First-principles data

1. Sn3C4Si3 (Imm2): DFT (PBEsol) unit cell volume 306.9 Å³, number of formula units Z 2
2. A-site-ordered perovskite LaCu3Mn4O12: DFT (PBE) unit cell volume (Z = 2) 396.4 Å³
3. InGaB2As4 (P1): DFT (PBEsol) unit cell volume (24 atoms) 455.0 Å³
4. 9R lithium (R-3m, #166): PET-MAD-S 1.6 (machine-learned potential) unit cell volume (hexagonal axes) 189.5 Å³, number of atoms in the cell 9
5. Pb2ZrHfO6 (Pmm2, #25): MACE-MPA-0 (machine-learned potential) unit cell volume 148.8 Å³, number of formula units Z 1
6. BaLaAlO4 (I4mm, #107): hybrid DFT (HSE06) unit cell volume (Z = 2) 188.4 Å³, volume per atom 13.46 Å³
7. VIrSn (F-43m, #216): DFT (r2SCAN) unit cell volume 221.4 Å³, number of atoms in the cell 12, volume per atom 18.45 Å³
8. Na2PdTeSe (Imm2, #44): vdW-DF-cx unit cell volume (10 atoms) 247.1 Å³